Calculated properties

r2SCAN+rVV10 run on ZrAl3(101) on top of BaF2(110) finished: smallest cross-interface atomic separation = 1.84 Å, interface dipole barrier = 2.55 eV
r²SCAN run on Ni3Ga2Al (No. 164), zinc-for-gallium substitution (ZnGa), substituted fraction x = 1/12 finished: substitutional energy = 0.16 eV
r²SCAN run on Y3Fe8Al (No. 160) finished: G = 48.4 GPa, E-modulus = 124 GPa, Poisson's ratio σ = 0.29, calculated density = 6.46 g cm⁻³, B = 96.4 GPa, universal anisotropy index (5G_V/G_R + K_V/K_R − 6) = 0.30
r2SCAN+SOC run on DyBi2O4Cl (No. 123) finished: electrical conductivity per relaxation time σ/τ of the undoped material at 900 K = 0.00020 ×10¹⁸ per Ω m s
r²SCAN run on BaAl2O4 (No. 40), under biaxial strain of +2% in the (001) plane, other dimensions fixed (remark: without LO-TO splitting) finished: top zone-centre optical mode = 910 cm-1
r2SCAN+rVV10 run on C20H22N4O6 (P-1) finished: second-order elastic constant C24 = -2.5 GPa, second-order elastic constant C25 = 1.6 GPa, second-order elastic constant C26 = -2.3 GPa, second-order elastic constant C34 = -5.5 GPa, second-order elastic constant C35 = -6.3 GPa, second-order elastic constant C36 = 1.1 GPa
MACE-MPA-0 (machine-learned potential) run on tetragonal LaNbO4, biaxial ε_∥ = -0.8%, (001) plane finished: energy difference ΔE with respect to the unstrained lattice = 1.276 meV per atom, ⟨σ_∥⟩ (tension positive) = -1.773 GPa
r²SCAN run on BaGa2As2O7 (No. 155) finished: formation enthalpy = -2.02 eV atom⁻¹
r²SCAN run on Ba3Lu2YInO9 (No. 146) finished: magnetic moment = 0.00 μB/atom
r²SCAN run on Hg2Ge2AsP3 (No. 5) (remark: without scattering by electrons) finished: r2SCAN-BTE κ_l ∥ a at room temperature = 1.89 W/(m K), κ_ph(300 K) parallel to b from the Peierls–Boltzmann equation at the r²SCAN level = 1.86 W/(m K), κ_L,c(300 K) from DFT (r2SCAN) + phonon BTE = 1.98 W/(m K), average lattice thermal conductivity κ_L at room temperature without isotope scattering (Boltzmann transport equation, r2SCAN) = 1.89 W/(m K), lattice contribution to the thermal conductivity at room temperature, maximized over direction (Boltzmann equation, r2SCAN functional) = 2.00 W/(m K)
r²SCAN run on InAs (No. 36) finished: largest normal-mode wavenumber at the simulation cell's Brillouin-zone center = 213.7 cm-1
r²SCAN run on MgZrAu4 (No. 65) finished: V/N = 18.1 Å3/atom
r²SCAN run on Hf2Ni4ZnIn (No. 164) finished: bare intraband plasma frequency ħω_p = 4.68 eV, minimum unscreened plasma energy over polarizations = 4.40 eV, first (lowest) plasmon energy = 14.16 eV, plasmonic figure of merit −ε′/ε″ at 633 nm = 0.03, total solar absorptance of an opaque surface = 45 %, daylight transmittance of a 10 nm film = 35 %
r²SCAN run on zinc-blende GaP (F-43m) finished: magnetic moment = 0.00 μB/atom
r²SCAN run on Pt12CuIn3 (P4/mmm) finished: density of states at the Fermi level with spin-orbit coupling = 0.93 per eV per atom
r2SCAN+U run on LiCuMnO4 (No. 74) finished: 300 K effective density of valence-band states N_V = 4.2e+19 cm^-3, energy offset ΔE to the next same-spin valence band = 0.21 eV, E_VBM − E_VBM(opposite spin) = 0.68 eV
r²SCAN run on Li2MnZrS4 (No. 10) finished: ⟨V_Bader⟩(Li) = 3.7 Å^3, ⟨V_Bader⟩(Mn) = 11.3 Å^3, ⟨V_Bader⟩(Zr) = 12.3 Å^3, ⟨V_Bader⟩(S) = 28.0 Å^3
r²SCAN run on GdPd2O4 (I41/a) finished: compression modulus = 171 GPa
r2SCAN+SOC run on C12H8FeN10 (C2/m) finished: intrinsic S(900 K) along the σ_max axis = 948 uV/K, zero-doping Seebeck coefficient at 900 K in the second most conductive principal direction = -897 uV/K, thermoelectric power of the undoped crystal along its least conducting principal axis at 900 K = -571 uV/K
r²SCAN run on Mg12Ga6Al (No. 148) finished: color coordinate L* = 94, color coordinate a* = 0.00, CIELAB b* (+ yellow, − blue) = 0.00, colour coordinate C* (CIELAB) = 0.00
HSE06+SOC run on SrGa2Te4 (I422) finished: intrinsic a-axis thermopower at 600 K = -463 uV/K, intrinsic a-axis thermopower at 900 K = -316 uV/K, thermoelectric power of the undoped crystal parallel to the c axis at 600 K = 25 uV/K, thermoelectric power of the undoped crystal parallel to the c axis at 900 K = -48 uV/K
r2SCAN with HSE06 band edges run on MgB4 (No. 62), missing magnesium atom (VMg), in the growth regime where the defect forms most readily (remark: further charges may be stable) finished: E_f(q = -2, E_F = E_VBM) = 0.98 eV
r2SCAN+rVV10 run on CdSnBiSb (No. 160) finished: V/N = 36.2 Å3/atom
r2SCAN+U run on Cd3V4(PO4)6 (P-1) finished: formation enthalpy = -2.43 eV atom⁻¹
vdW-DF3-opt2 run on ferroelectric LiTaO3 (No. 161) (remark: doubtful) finished: hole effective mass (harmonic mean over directions) = 1.885 m_e
r²SCAN run on MgGeP2 (P-4m2) finished: averaged Mg self-IFC = 118 N/m, averaged Ge self-IFC = 186 N/m, averaged P self-IFC = 166 N/m
r²SCAN run on La2Pd3Si2 (No. 12) finished: bare intraband plasma frequency ħω_p = 3.82 eV, minimum unscreened plasma energy over polarizations = 2.71 eV, first (lowest) plasmon energy = 13.67 eV, plasmonic figure of merit −ε′/ε″ at 633 nm = 0.03, total solar absorptance of an opaque surface = 46 %, daylight transmittance of a 10 nm film = 29 %
r²SCAN run on Hf7SiO16 (P1), interstitial Cu finished: ΔV_rel(Cu_i) = 24.2 Å^3, change in total cell magnetisation on addition of one copper atom = 1 μ_B
PET-OMAD-S (machine-learned potential) run on SrAg2In (No. 216) (remark: without LO-TO splitting) finished: top zone-centre optical mode = 158 cm-1
r²SCAN run on Ba2Pt6GaSb (No. 12) finished: electric field gradient V_zz at Ba = 3.24 ×10²¹ V/m², asymmetry parameter of the electric field gradient at Ba = 0.40, size of the Ba NMR quadrupolar coupling C_Q = 18.5 MHz, highest nuclear quadrupole resonance frequency of barium = 9.48 MHz, electric field gradient V_zz at Ga = -10.7 ×10²¹ V/m², asymmetry parameter of the electric field gradient at Ga = 0.06
r²SCAN run on KLuO2 (No. 166), at 600 kelvin finished: percentage ratio of third-order to harmonic forces under classical thermal sampling = 25, four-phonon scattering as a percentage of all scattering of heat-carrying phonons = 15, 100 × κ_C/(κ_P + κ_C) = 5
r²SCAN run on SrCaLa2 (No. 99) finished: ρλ product along the least favorable axis = 42.7 ×10⁻¹⁶ Ω m²